tetragonal BaPaPO<sub>2</sub> (space group P4mm) by r2SCAN shifted to the HSE06 gap -> refractive index at 589 nm (across c) 2.65, refractive index at 589 nm (along c) 3.43
cubic SrTiO3 (space group Pm-3m) by HSE06 -> theoretical band gap 3.34 eV; vs lab value: band gap 3.1 eV (perovskite, indirect)
monoclinic YCuMgSe<sub>3</sub> (space group P2<sub>1</sub>/m) by r2SCAN -> electron Frohlich coupling 1.09, electron polaron binding 32 meV, electron polaron mass 0.53 m_e, hole Frohlich coupling 1.88, hole polaron binding 56 meV, hole polaron mass 1.4 m_e
orthorhombic RbKSiO<sub>3</sub>(012) surface (space group Ama2) by r2SCAN -> surface energy 0.45 J/m2
monoclinic AuGe<sub>2</sub>S<sub>2</sub> (space group C2/m), electron transport by HSE06 + spin-orbit coupling -> Seebeck coefficient at 300 K (doping 1e+18 per cm³) 16 μV/K, Seebeck coefficient at 300 K (doping 1e+19 per cm³) 16 μV/K, Seebeck coefficient at 300 K (doping 1e+20 per cm³) 16 μV/K, Seebeck coefficient at 300 K (doping 1e+21 per cm³) 8 μV/K
monoclinic K<sub>2</sub>Tl<sub>3</sub>NpS<sub>6</sub> (space group C2/m) by r2SCAN+rVV10 -> energy above hull 137 meV/atom, cohesive energy 3.62 eV/atom, density 5.56 g/cm³, formation energy with spin-orbit coupling -0.922 eV/atom
triclinic CuNiF<sub>5</sub> (space group P-1) by r2SCAN+U -> energy of formation -1.85 eV/atom
trigonal PuICl (space group P3m1) by r2SCAN+rVV10 -> site moments (Pu) 5.23 μB, site moments (I) -0.04 μB
monoclinic Ni<sub>3</sub>Pt<sub>2</sub>Al<sub>4</sub> (space group C2/m) by r2SCAN -> states at the Fermi level per eV per atom of its element (Ni 3d) 0.39, states at the Fermi level per eV per atom of its element (Pt 5d) 0.17, states at the Fermi level per eV per atom of its element (Al 3p) 0.19
BaMg3Ga (space group P21/m) by r2SCAN -> field gradient Vzz (Ba) 8.45 ×10²¹ V/m², field gradient's asymmetry (Ba) 0.43, quadrupole coupling size (Ba) 48.2 MHz, highest NQR line (Ba) 24.9 MHz, field gradient Vzz (Ga) -2.65 ×10²¹ V/m², field gradient's asymmetry (Ga) 0.77
monoclinic La<sub>3</sub>Sc<sub>2</sub>Ga<sub>4</sub> (space group C2/m) by r2SCAN -> interband ε2 (0.5 eV) 44, interband ε2 (0.75 eV) 39, interband ε2 (1 eV) 34, interband ε2 (1.25 eV) 27, interband ε2 (1.5 eV) 24, interband ε2 (2 eV) 19
Pb2B2O5 (space group P1), interstitial H by r2SCAN with HSE06 band edges -> transition level above valence band (+1/-1) 2.86 eV, transition level below conduction band (+1/-1) 0.90 eV
orthorhombic Zr<sub>2</sub>Ru (space group Cmcm) by r2SCAN (remark: metallic, and in good metals electrons carry most of the heat) -> bulk over shear modulus 2.09, longitudinal sound speed 5.27 km/s, transverse sound speed 2.85 km/s, mean sound speed 3.18 km/s, Debye temperature 354 K, minimum lattice thermal conductivity 0.85 W/(m K)
Ti20Si12C (space group P2/m) by r2SCAN -> volume 14.9 Å³/atom
cubic Ir<sub>2</sub>CuAl (space group Fm-3m) by HSEsol -> theoretical band gap 0.00 eV
MgMn5Cr(PO4)6 (space group P1) by r2SCAN+U -> electrons per atom (filled shells, O 2p) 5.1, band centre from the valence band top (filled shells, O 2p) -3.76 eV
hexagonal Sm<sub>3</sub>NiGaS<sub>7</sub> (space group P6<sub>3</sub>), temperature: 600 K by r2SCAN -> lattice thermal conductivity (a) 0.78 W/(m K), lattice thermal conductivity (b) 0.78 W/(m K), lattice thermal conductivity (c) 1.3 W/(m K)
tetragonal Cs<sub>13</sub>Fe<sub>17</sub>O<sub>32</sub> (space group I-4) by r2SCAN+U -> net moment 1.34 μB/atom
Sr2Ir3O8 (space group C2/m) by r2SCAN -> mean Bader charge (Sr) 1.66 e, mean Bader charge (Ir) 1.71 e, mean Bader charge (O) -1.05 e
AuPt3 (space group I4/mmm) by PET-MAD-S 1.6 (machine-learned potential) -> volume 15.8 Å³/atom
RbCdAuS2 (space group Pcca) by r2SCAN + spin-orbit coupling -> valence spin splitting 0.00 meV, valence spin splitting coefficient α 0.00 eV Å, conduction spin splitting 0.00 meV, conduction spin splitting coefficient α 0.00 eV Å
C14H14Cl2N2O4 (space group P21) by r2SCAN+rVV10 -> nearest neighbours (H–N) 1.02 Å, nearest neighbours (C–H) 1.08 Å, nearest neighbours (C–O) 1.21 Å, nearest neighbours (C–C) 1.39 Å, nearest neighbours (C–Cl) 1.77 Å
cubic Mg<sub>3</sub>Ti<sub>2</sub>Al<sub>18</sub> (space group Fd-3m) by r2SCAN -> mean phonon frequency (Mg) 169 cm-1, mean phonon frequency (Ti) 299 cm-1, mean phonon frequency (Al) 237 cm-1
LaRuIrGe2 (space group I-4m2) by r2SCAN -> wavelength (dip in reflectance) 390 nm, reflectance (dip in reflectance) 38 %
monoclinic MgC<sub>2</sub> (space group C2/m) by PBEsol -> theoretical smallest direct gap 3.482 eV
rhombohedral Ga<sub>2</sub>O<sub>3</sub>(0001) deposited on monolayer WSe<sub>2</sub> by r2SCAN+rVV10 (remark: this method missed its lab check) -> electronic permittivity of the film along the normal 3.94
trigonal InSnSb(0001) surface (space group P3m1) by RPBE -> surface energy 0.22 J/m2
rhombohedral YWN<sub>3</sub> (space group R3c) by r2SCAN (remark: signs depend on the cell's orientation) -> Pockels coefficient (r33) 14.6 pm/V, Pockels coefficient (r51) 11.5 pm/V, Pockels coefficient (r13) 5.01 pm/V, Pockels coefficient (r22) 3.78 pm/V
monoclinic La<sub>2</sub>CoPtO<sub>6</sub> (space group P2<sub>1</sub>/c) by r2SCAN+U -> density 8.25 g/cm³, energy above competing phases -36 meV/atom
tetragonal FeNi<sub>14</sub>Sb (space group P4/mmm) by r2SCAN -> electrons per atom (filled shells, Sb 5p) 3.7, band centre from the Fermi level (filled shells, Sb 5p) -5.69 eV
Ni4InSn2Sb (space group I4/mmm) by LDA -> lowest optical phonon at the zone centre (negative if imaginary) -127.8 cm⁻¹
Ca3ReH7 (space group P63/mmc) by r2SCAN -> volume 12.9 Å³/atom